Computed values

r2SCAN+rVV10 with HSE06 band edges gives a missing W atom in WS2 (P-6m2, #187) (2h site at (1/3, 2/3, 0.32), under growth conditions most favorable to the defect) (remark: further charges may be stable) a defect formation energy at mid-gap of 3.77 eV.

r2SCAN meta-GGA predicts that Ti3Ta (Pmm2, #25) has a Fermi-level density of states g(EF) in the presence of SOC of 1.15 per eV per atom and an atomisation energy per atom including spin-orbit effects of 5.29 eV/atom.

r2SCAN meta-GGA predicts that Ra2CaCu2HgO6 (P4/mmm, #123) has a basal-plane hole effective mass of 0.32 m₀.

HSE06 hybrid DFT gives Fe3Ni (P63/mmc, #194) (remark: not the ground state; doubtful: the run may have ended in a false, metastable or unconverged electronic or spin state) a lowest Γ-point phonon frequency excluding acoustic modes (imaginary reported as negative) of -624.5 1/cm.

r2SCAN+rVV10 predicts that Lu2CBr2 (R-3m) has a basal-plane hole effective mass of 1.1 m₀ and an effective mass of holes in the c direction of 17 m₀.

PET-OMat-S+D3(BJ) (machine-learned potential) gives Mg4Sn3S7 (Imm2, #44) (at 0.5 GPa) a V/N of 20.1 A^3/atom.

r2SCAN meta-GGA gives Mg2CdO3 (P-3m1) (at 600 K) a lattice thermal conductivity of 5.0 W/(m·K), a phonon thermal conductivity of the isotopically pure crystal of 5.0 W/(m·K), a lattice thermal conductivity κL for 100 nm grains of 4.1 W/(m·K), a lattice thermal diffusivity αL of 1.3 mm²/s, a volumetric heat capacity at constant volume of 3.70 MJ/(m³ K) and a mode-heat-capacity-weighted average anharmonic linewidth as a percentage of frequency of 4.6.

r2SCAN meta-GGA gives Mg2SnSiP4 (101) (I-4, #82) (terminated by half a plane of P over Mg, P and Sn, from the bulk band edges) a surface electron affinity (EA) of 3.09 eV.